{"formula": "monoclinic YbGa4", "sg": "C2/m, #12", "xc": "r2SCAN", "CIE 1976 lightness": 81, "CIELAB a*": 0.00, "yellowness (b*)": -2, "CIELAB chroma C*": 2}
{"formula": "tetragonal LaPd2SnSb", "sg": "P4/nmm, #129", "xc": "r2SCAN", "CIE 1976 lightness": 74, "CIELAB a*": 1, "yellowness (b*)": 7, "CIELAB chroma C*": 7}